Simulation summary

- Zr2WTc intermetallic (No. 225), (110) surface: r2SCAN+rVV10 surface energy per unit area 2.5 J/m²
- MnCu intermetallic (No. 62), double counting: fixed, kelvin: 600: PBEsol+DMFT at 600 K with a fixed double counting proportion of states on the magnetic ions at the poorer edge of the DMFT band gap, defined as 0 if the gap is absent or set by a broad band 0.0 %
- LiNi2Al4 intermetallic (No. 166): phonons alone in r2SCAN, at 300 K electron mean free path λ at 300 K (r2SCAN) 15.1 nm
- indium gallium aluminum phosphide (InGa2Al3P6) (No. 6): HSE06@PBE calculated direct gap E_g,dir 2.204 eV
- half-Heusler ScNiSb, under an applied pressure of 10 GPa: hybrid DFT (HSE06) calculated direct gap E_g,dir 1.902 eV
- T2-MgAl2C2: r2SCAN+rVV10 electron DOS mass 1.27 m₀, effective electron mass m_n* in the direction of lowest mass 0.35 m₀, maximum directional electron effective mass 0.47 m₀, vertical energy gap from the conduction band edge to the next band up 2.19 eV, m*_DOS,h 3.18 m₀, minimum eigenvalue of the hole effective-mass tensor 0.28 m₀
- orthorhombic perovskite NaMnF3: DFT (PBE) calculated band gap 2.3 eV
- SiO(SO4) (No. 15): hybrid DFT (HSE06) cell volume per atom 10 Å³ per atom
- gallium tin bromide (GaSn2Br5) (No. 14): r2SCAN+rVV10 total magnetic moment per atom 0.0 μB/atom
- gallium aluminum oxide (GaAlO3) (No. 160), ultrathin sheet, 1 layer thick: SevenNet-0+D3(BJ) (machine-learned potential) (remark: doubtful: the reference from which the result counts may be unsound) cleavage energy 0.8 J/m²
- strontium aluminum silicide (SrAl2Si2) (No. 164): r2SCAN+rVV10 localised surface plasmon Q factor (−ε_1/ε_2) for 300 nm light 0.07
- sodium calcium antimonide (NaCaSb) (No. 62): hybrid DFT (HSE06) calculated smallest direct band-gap energy E_g,dir 1.78 eV